With r2SCAN+rVV10, we obtain for HfSbTe in Immm a density of states at the Fermi level of 0.15 per eV per atom.